Compound  Space group  Case  Method  Remark  Work function Φ [eV]
MnTiSb  Pnma, No. 62  (010) surface, 5.7-Å-thick slab  PBEsol  doubtful  4.25
Ca2Ir2Ni  Immm  (100) surface, 8.7 Å film  PBEsol  -  3.35
AuAgTa  P4/nmm, No. 129  (100) surface, outermost layer half a layer of AuAgTa, subsurface AuAgTa  r2SCAN  -  4.38
Ga₃Ir  P4₂/mnm, No. 136  (001) surface, outermost layer Ga, subsurface half a layer of Ga and IrGa  r2SCAN  -  4.16